B2S2O9 in C2, at 300 K / r²SCAN+rVV10 / a-axis κ$_{ph}$ within one 100 nm crystallite: 12 W m⁻¹ K⁻¹ / b-axis κ$_{ph}$ within one 100 nm crystallite: 13 W m⁻¹ K⁻¹ / lattice thermal conductivity along the c axis within a single 100 nm grain: 2.3 W m⁻¹ K⁻¹
ZrSn$_{2}$S$_{4}$Se$_{2}$ in #8 / LDA / hole effective mass (harmonic mean over directions): 0.418 m_e / G$_{H}$: 20.60 GPa / VRH-averaged elastic modulus E: 52.20 GPa / Poisson's ratio from the Hill-averaged bulk and shear moduli: 0.267
Al$_{2}$GeTe in #122 / PBEsol / lowest optical phonon frequency at Γ (imaginary shown as negative): 65.92 1/cm / average κ$_{L}$ at 300 K: 18.80 W m⁻¹ K⁻¹ / lattice contribution to the thermal conductivity normal to the c axis at 300 K: 19.13 W m⁻¹ K⁻¹ / phonon thermal conductivity along the c-axis at 300 K: 18.12 W m⁻¹ K⁻¹ / lattice thermal conductivity (κ$_{xx}$ + κ$_{yy}$ + κ$_{zz}$)/3 at 300 K with one isotope per element: 19.62 W m⁻¹ K⁻¹
Ga$_{2}$Sc$_{2}$BN$_{5}$ in #44, on the lattice of Ga2Al2BN5 / PBEsol / lowest optical phonon frequency at Γ (imaginary shown as negative): -103.3 1/cm
Cr5Rh6Pt in Immm / r2SCAN (remark: metallic, and in good metals electrons carry most of the heat) / Pugh ratio (K/G): 1.71 / speed of sound (longitudinal): 5.75 km/s / transverse wave speed c$_{T}$: 3.30 km/s / mean sound speed: 3.66 km/s / Debye temperature (Θ$_{D}$): 456 K / minimum lattice thermal conductivity: 1.2 W m⁻¹ K⁻¹
InSbSeTe$_{2}$ in #166, two-dimensional (2D) nanosheet, 2 layers / r²SCAN+D3(BJ) / energy of cleavage: 0.31 J m⁻²
Fe$_{14}$AlSi in #65 / HSE06 (remark: doubtful) / V/N: 12.5 Å^3/atom
SmBi$_{2}$O$_{4}$Cl in #123, at 600 K / r2SCAN / median group velocity of heat-carrying phonons along the direction of highest thermal conductivity: 2.0 km/s / median lifetime of phonons carrying heat along the best-conducting direction: 5.5 ps
KPa(PO4)2 in P-3 / r2SCAN / electric field gradient V$_{zz}$ at P: -5.91 ×10²¹ V/m² / phosphorus electric field gradient (EFG) asymmetry parameter: 0.00
MgAl10O16 in R3m / r2SCAN / valence-band hole effective mass within the ab plane: 4.7 m_e / hole eff. mass (c direction): 8.4 m_e
CaIrIn$_{4}$ in #63 / r2SCAN / ε$_{2}$ at 0.5 eV excluding the intraband (Drude) term: 98 / ε$_{2}$ at 0.75 eV excluding the intraband (Drude) term: 56 / ε$_{2}$ at 1 eV excluding the intraband (Drude) term: 37 / ε$_{2}$ at 1.25 eV excluding the intraband (Drude) term: 28 / ε$_{2}$ at 1.5 eV excluding the intraband (Drude) term: 24 / ε$_{2}$ at 2 eV excluding the intraband (Drude) term: 19
SrMgAu$_{4}$Al$_{2}$ in #166 / r2SCAN / D(E$_{F}$) with spin-orbit interaction: 0.32 per eV per atom
Ti$_{3}$TeO$_{8}$ in #1 / r2SCAN / electron polaron coupling constant α: 4.77 / stabilisation energy of the electron polaron: 434 meV / hole Fröhlich parameter α$_{h}$: 5.41 / average ħω_LO: 85 meV
GeSSe (Se fraction 0.25) in #62, random solid solution / r²SCAN+rVV10 / V/N: 21.8 Å^3/atom
ZrNiSi in Pnma / HSE06 + spin-orbit coupling / Seebeck coefficient S$_{c}$ of the undoped material at 300 K: -45 μV/K / Seebeck coefficient S$_{c}$ of the undoped material at 600 K: -78 μV/K / Seebeck coefficient S$_{c}$ of the undoped material at 900 K: -92 μV/K
RbNaSe in #129 / HSE06 / computed band gap: 2.89 eV